PET-OMat-S (machine-learned potential) gives Ge2SiTa3W3 (space group No. 174) a unit-cell volume (9 atoms) of 144.4 Å³ and a volume per atom of 16.04 Å³.

r2SCAN+U gives AgO6V2 (space group No. 2) a volume of the conventional unit cell (9 atoms) of 104.4 Å³.

DFT-r2SCAN predicts that AlCa2Ir (space group No. 160) has a cell volume V (hexagonal axes, Z = 3) of 345.7 Å³ and a volume per atom of 28.81 Å³.

rev-vdW-DF2 predicts that PtS6SnW (space group No. 156) has a cell volume of 179.3 Å³ and a number of formula units Z of 1.

DFT-PBEsol predicts that Ge6TiZr2 (space group No. 21) has a volume of the unit cell (Z = 2) of 305.6 Å³.

PET-OMAD-S (machine-learned potential) gives FK (space group No. 225) a unit cell volume (Z = 4) of 149.6 Å³ and a volume per atom of 18.70 Å³.

BLYP predicts that BaSrCdF6 (space group Imm2) has a conventional cell volume of 313.7 Å³, a number of atoms in the cell of 18 and a volume per atom of 17.43 Å³.

DFT-PBE gives B3CV16Y4 (space group No. 187) a volume of the conventional unit cell of 359.5 Å³ and a number of formula units Z of 1.